At the r²SCAN+rVV10 level, C11H10Cl2CuIN2S2 [P-1, no. 2] shows a calculated direct band gap of 1.68 eV and a bandgap calculated with spin–orbit coupling (SOC) of 1.66 eV.

At the GGA-PBEsol level, ScO2 [P-1] (+3% uniaxial strain along [001]) (remark: without LO-TO splitting) shows a highest phonon wavenumber at q = 0 (without LO–TO splitting) of 1048 cm⁻¹.

At the r²SCAN+rVV10 and r²SCAN level, ZnInAlSe4 (zinc indium aluminum selenide) [I-4, no. 82] shows a highest thickness-shear piezoelectric coupling K² of 1.3 %, a largest effective e31 of a substrate-clamped film of 0.19 C m⁻² and a maximum thin-film energy harvesting figure of merit of 0.45 GPa.

At the r²SCAN+rVV10 level, La2Co [C2/m] shows a V/N of 27.7 Å³ per atom.

According to r²SCAN+U, CuVWO6 [R3] has a bulk modulus K of 118 GPa.

According to r²SCAN, K2U3O8(IO3)4 [P-1] has a hole effective mass at 10 degrees from the crystallographic a direction of 14 mₑ and an effective mass of holes at 21° to the ac-plane normal of 26 mₑ.

According to GGA-PBEsol, LiTlZrF6 [P312] (-1.5% biaxial strain in the (0001) plane) has a static dielectric constant κ of 9.7.

According to HSE06 + SOC, conduction electrons in Y6UO12 (yttrium uranium oxide) [R-3, no. 148] (remark: The electrons are so heavy that they may hop rather than move in bands, which the calculation assumes) has a 300 K Seebeck coefficient when doped to 1e+18 carriers per cubic centimeter of -750 μV/K, a 300 K Seebeck coefficient when doped to 1e+19 carriers per cubic centimeter of -551 μV/K, a 300 K Seebeck coefficient when doped to 1e+20 carriers per cubic centimeter of -352 μV/K and a 300 K Seebeck coefficient when doped to 1e+21 carriers per cubic centimeter of -144 μV/K.

According to r²SCAN, Ni2VGa intermetallic [I4/mmm, no. 139] has an unsigned quadrupole coupling constant (QCC) of V of 3.18 MHz, a highest pure quadrupole resonance frequency of vanadium of 0.680 MHz, a Ga-site Vzz of 2.87 ×10²¹ V/m², a ηQ(Ga) of 0.00, an unsigned quadrupole coupling constant (QCC) of Ga of 11.9 MHz and a highest pure quadrupole resonance frequency of gallium of 5.94 MHz.

At the HSE level, CN3SO2F3 [P2_1/c, no. 14] shows a calculated direct band gap of 6.30 eV and a bandgap calculated with spin–orbit coupling (SOC) of 6.22 eV.

At the r²SCAN level, the (010) La(CN2)F surface [Cmcm, no. 63] (F-terminated, with La, 2 N and 2 C beneath) shows an outward shift δz of outer F atoms with respect to mid-slab of -0.28 angstrom.

At the r²SCAN level, Hf3Ni2Pt2As4 [Pm] shows a number of electrons in occupied 4s states per As atom of 1.6, a band center ε_4s − EF of occupied As states of -12.36 eV, a number of electrons in occupied 4p states per As atom of 3.7 and a band center ε_4p − EF of occupied As states of -4.62 eV.

At the LDA level, Ti2NbAl9 [Fmmm] shows a DOS near EF (about ±0.4 eV) of 0.365 states/eV per atom.

According to r²SCAN, Tl2Fe3S4 [Ibam] has a ∂Eg/∂p of -18.1 meV/GPa, a calculated volume deformation potential of the band gap aV of 0.76 eV, a calculated change in the smallest direct energy gap per unit volumetric strain of 0.55 eV, a logarithmic volume derivative of the magnetic moment of 0.19 and a bulk modulus of 41.8 GPa.

According to HSE, Ti2WNi intermetallic [Fm-3m, no. 225] (+1.5% [001] uniaxial strain) (remark: without LO-TO splitting) has a highest phonon wavenumber at q = 0 (without LO–TO splitting) of 285 cm⁻¹.

According to r²SCAN, Sc2IrGa8 [P4/mmm] has a CIE L* of 83, a colour parameter a* of 0.00, a yellowness (b*) of 1 and a CIELAB chroma of 1.